Calculated properties

| compound | space group | case | theory | result |
|---|---|---|---|---|
| Mg3Mn2Y4 | No. 10 | - | r²SCAN | second-order elastic constant C46 1.1 GPa |
| BaNi4As3 | P4/mmm | - | r²SCAN | shear modulus 34.7 GPa; Young's modulus E 92.5 GPa; Poisson ratio (ν) 0.33; density ρ 7.10 g/cm3; inverse volume compressibility 92.9 GPa; elastic anisotropy (universal index) 0.51 |
| CaPt2Zn4 | No. 136 | - | r²SCAN | atomic volume 16.9 Å3/atom |
| N3Na2Np | No. 12 | - | r²SCAN | energy offset between the first and second valence bands 0.26 eV |
| Zr4NbZn5 | P4/mmm | - | r²SCAN | formation energy per atom -0.24 eV per atom |
| Pd3Pt2Zn2 | No. 12 | - | r²SCAN | optical dielectric constant (real part, 633 nm) -9.0; ε″(633 nm) 22 |
| GePt2 | No. 62 | - | r²SCAN | electric field gradient Vzz at Ge 7.43 ×10²¹ V/m²; EFG asymmetry parameter η at the Ge site 0.81; Ge quadrupolar coupling constant CQ (absolute value) 35.2 MHz; highest NQR transition frequency for Ge 5.54 MHz |
| cubic AsCu3 | - | - | r²SCAN, quasi-harmonic to first order | average linear CTE at 300 K (r2SCAN) 18.1 ppm/°C; mode-averaged Grüneisen parameter at 300 K calculated with the r²SCAN functional 2.08; r2SCAN thermal pressure coefficient at 300 K 6.01 MPa/K |
| Co2Ge3Pt5Si5 | No. 160 | - | r²SCAN | atomic volume 16.1 Å3/atom |
| I4K3Rb | No. 65 | fixed RbTl3I4 cell | rSCAN | calculated direct band gap 4.419 eV |
| Hf3RhAu2Al3 | P-62m | - | r²SCAN | formation energy per atom -0.78 eV per atom |
| Cu3Ni5Zn3 | No. 1 | - | r²SCAN | lightness in the CIE L*a*b* color space 81; a* coordinate in CIELAB color space 1; CIE 1976 b* coordinate 4; C* value in CIELAB color space 4 |
| TlGaF6 | R-3 | - | PBEsol | atomic volume 13.7 Å3/atom |
| InPt (010) | No. 12 | terminated by InPt over InPt | r²SCAN | mean of the two principal surface stresses (tension positive) 2.4 N/m |
| Sc8FeRuCo2 | P21212 | 2 + 2 superlattice | r²SCAN | average distance between Fe and its 10 nearest neighbours 2.727 angstrom |
| NbO4Tc | No. 109 | - | HSE06 | calculated minimum direct band gap 2.05 eV |